formula, symmetry, theory, result
Zr2Ni2In, "P4/mbm, No. 127", PBEsol+DMFT at 600 K with a fixed double counting, relative DMFT spectral weight of the magnetic ions at the poorer gap edge (taken as 0 for no gap or a gap set by a wide band) 0.00 %; electronic heat capacity coefficient by DMFT 7.85 mJ/(mol K²)
V4GaC2S, P-6m2, DFT (r2SCAN), distance to the convex hull 73 meV per atom; cohesive energy E_c 5.67 eV/atom; total density of states (TDOS) at E_F 0.65 per eV per atom; bare Sommerfeld coefficient 12.32 mJ/(mol K²); volumetric mass density 5.95 g/cm³